Computed values

compound & space group & system & theory & computed band gap E$_g$ [eV] \\
\hline
β-Y2Si2O7 & C2/m & - & hybrid DFT (HSE06) & 6.61 \\
Mo2NiPt & Pmm2 & at 4 GPa & hybrid DFT (HSE06) & 0.00 \\
trigonal Ta$_2$WVTe$_8$ & P3m1, no. 156 & - & PBEsol+DMFT & 0.00 \\
monoclinic RbTaSCl$_4$ & C2, no. 5 & - & HSE06+D3 & 3.80 \\
trigonal NiSi$_{35}$C$_{36}$ & P3m1, no. 156 & - & hybrid DFT (HSE06) & 0.00 \\
CaC4S4 & I41/amd & - & DFT (PBEsol) & 1.51 \\
monoclinic HfSn$_2$S$_5$Se & Cm, no. 8 & at 0.5 GPa & r2SCANh & 1.44 \\
hexagonal BaCuAs & P$\bar{6}$m2, no. 187 & - & r2SCAN+rVV10 & 0.18 \\
triclinic AlSeH & P1, no. 1 & on the lattice of GaSeH & GW (G₀W₀@HSE06) & 3.22 \\
monoclinic Gd$_3$Al$_4$AmO$_{12}$ & Pm, no. 6 & - & hybrid DFT (HSE06) & 3.27 \\
tetragonal Ga$_2$Se$_2$Te & I4$_1$md, no. 109 & -4.5% biaxial strain in the (110) plane, other dimensions held & r2SCANh & 2.40 \\
Ni8Pt2Si & C2/m & - & hybrid DFT (HSE06) & 0.00 \\
orthorhombic CuZn$_9$S$_9$I & Pmc2$_1$, no. 26 & - & hybrid DFT (HSE06) & 2.13 \\
Ag2SiS3 & Cc & - & hybrid DFT (HSE06) & 2.49 \\
tetragonal Mo$_2$RhCo & P4/mmm, no. 123 & - & DFT (LDA) & 0.00 \\
tetragonal BaAgAl$_6$ & P4/mmm, no. 123 & - & hybrid DFT (HSE06) & 0.00 \\